DFT results

formula, symmetry, functional, result
hcp platinum, -, LDA, unit-cell volume 29.80 Å³; number of atoms in the cell 2
ilmenite-type MgGeO3, R-3, MACE-MPA-0 (machine-learned potential), "unit-cell volume (hexagonal axes, 30 atoms) 302.5 Å³"
Sn5Pb3S2Se2Te4, P1, r²SCAN, unit-cell volume 485.7 Å³; number of formula units Z 1
Li2O2, P-6m2, r²SCAN, unit-cell volume 32.68 Å³; number of atoms in the cell 4
Cu₂Nb, "I4/mmm, no. 139", r²SCAN, unit-cell volume 82.04 Å³; number of formula units Z 2; volume per atom 13.67 Å³
rhombohedral antimony selenide, -, LDA, unit-cell volume (hexagonal axes) 382.7 Å³; number of formula units Z 3
In₂SrSe₂S₂, "Cccm, no. 66", r2SCAN+rVV10, unit-cell volume (Z = 4) 765.8 Å³; volume per atom 27.35 Å³
AlCu₂Ti, "P4mm, no. 99", PBEsol, unit-cell volume (4 atoms) 53.58 Å³; volume per atom 13.39 Å³
In₂Li₂TeS₃, "C2, no. 5", r2SCAN+rVV10, unit-cell volume 395.2 Å³; number of formula units Z 2
Ga₂PN, "Cm, no. 8", r²SCAN, unit-cell volume (Z = 4) 247.9 Å³
Ag2Zn3In3, R32, PET-OMat-S (machine-learned potential), "unit-cell volume (hexagonal axes, Z = 3) 487.2 Å³; volume per atom 20.30 Å³"
Al₃CoY₃, "Imm2, no. 44", r²SCAN, unit-cell volume 313.9 Å³; number of atoms in the cell 14